{"compound": "gadolinium fluoride sulfate", "space_group": "No. 62", "method": "HSE06 hybrid DFT", "theoretical minimum direct band gap [eV]": 7.98}